DFT (r2SCAN) run on orthorhombic BaO₅Sr₂Zr (Immm, orthorhombic) finished: Bader volume averaged over Ba sites = 25.7 Å³, Bader volume averaged over Sr sites = 17.3 Å³, Bader volume averaged over Zr sites = 9.7 Å³, Bader volume averaged over O sites = 15.8 Å³
DFT (r2SCAN) run on cubic AgLa₂Sn (Fm3̄m, cubic) finished: Bader volume averaged over La sites = 25.6 Å³, Bader volume averaged over Ag sites = 29.4 Å³, Bader volume averaged over Sn sites = 38.0 Å³